First-principles data

Formula & Space group & Theory & Result \\
\hline
monoclinic BiSbSeTe$_2$ & P2$_1$/m & LDA & cell volume V 304.1 Å³; number of formula units Z 2 \\
rhombohedral GdAl$_2$C & R$\bar{3}$m & r2SCAN & cell volume V (hexagonal axes) 450.0 Å³; number of atoms in the cell 24 \\